Task: estimate the r2SCAN+rVV10 result for Li2ScNpTe4 [P2/m].
Answer: formation energy per atom -1.3 eV/atom

Task: estimate the DSH result for hexagonal ordered GaTe0.5S0.5 [P63mc, no. 186] ((0001) in-plane biaxial strain of +1.6%).
Answer: computed energy band gap 1.7 eV

Task: estimate the r2SCAN result for SrCdAsF [P4/nmm].
Answer: E_hull 25 meV per atom, cohesive energy (E_coh) 3.71 eV/atom and density 5.76 g/cc

Task: estimate the r2SCAN result for rhombohedral InPSZn [R3m, no. 160].
Answer: computed minimum vertical band gap 1.244 eV